Calculated properties

rhombohedral MgCdCl₂ (R3̄m, no. 166)
functional: r2SCAN+rVV10
V/N: 26.7 A^3/atom

intermetallic PdAu$_2$Zn$_8$ (Imm2)
functional: r2SCAN meta-GGA
V/N: 15.2 A^3/atom

Co8Ni (I4/mmm)
functional: r2SCAN meta-GGA
V/N: 10.8 A^3/atom

rubidium silver fluoride RbAgF$_2$ (R$\bar{3}$m)
functional: SevenNet-l3i5 (machine-learned potential)
V/N: 27.5 A^3/atom

CmZnSbO (P4/nmm)
functional: r2SCAN meta-GGA
V/N: 20.2 A^3/atom

RaBe$_2$Si$_2$O$_7$ (Pmn2$_1$)
functional: r2SCAN meta-GGA
V/N: 11.5 A^3/atom

barium actinium neptunium sulfide Ba$_2$AcNpS$_6$ (P2$_1$/c)
functional: r2SCAN+rVV10
V/N: 29.5 A^3/atom

yttrium cobalt rhodium boride YCo$_2$RhB$_2$ (Cmmm)
functional: r2SCAN meta-GGA
V/N: 11.5 A^3/atom

iron nickel germanide Fe$_3$NiGe$_6$ (P$\bar{4}$c2)
functional: r2SCAN meta-GGA
V/N: 14.1 A^3/atom

barium strontium indium oxide BaSr$_2$InO (P4/mmm)
functional: r2SCAN meta-GGA
V/N: 29.9 A^3/atom

rubidium thallium plutonium chloride RbTl$_2$PuCl$_6$ (P2$_1$/c)
functional: r2SCAN+U
V/N: 33.9 A^3/atom

lanthanum cerium terbium nitride La$_4$Ce$_3$TbN$_8$ (R$\bar{3}$m)
functional: r2SCAN meta-GGA
V/N: 17.1 A^3/atom

intermetallic Mn$_2$Au$_3$ (I4/mmm)
functional: MACE-MPA-0 (machine-learned potential)
V/N: 17.0 A^3/atom

ZrMnPt2 (I-4m2), spins parallel
functional: r2SCAN-L
V/N: 16.5 A^3/atom

La$_3$Y$_3$InGa$_2$Ge$_3$ (C2), -3% equibiaxial strain in (001)
functional: HSE06 hybrid DFT
V/N: 25.1 A^3/atom

CCrMo (P3m1)
functional: PET-OMat-S (machine-learned potential)
V/N: 11.3 A^3/atom

sodium indium iridium sulfide Na$_2$InIrS$_4$ (P2/m)
functional: r2SCAN meta-GGA
V/N: 19.4 A^3/atom

Rb4Bi2O5 (Cm)
functional: r2SCAN meta-GGA
V/N: 24.6 A^3/atom

Cs3KTe4 (Immm)
functional: r2SCAN+rVV10
V/N: 50.9 A^3/atom

Y$_4$BiAs$_2$Te (P2/m)
functional: r2SCAN+rVV10
V/N: 27.1 A^3/atom

Be$_2$Ge$_2$PAs$_3$ (C2)
functional: DFT (PBEsol)
V/N: 19.0 A^3/atom

Sc3MgN (C2/m)
functional: r2SCAN meta-GGA
V/N: 19.0 A^3/atom

silver cobalt vanadium telluride Ag$_2$CoV$_2$Te$_6$ (C2/m)
functional: r2SCAN+rVV10
V/N: 25.9 A^3/atom

Ge$_2$SiS$_6$ (Ibam)
functional: r2SCAN meta-GGA
V/N: 24.1 A^3/atom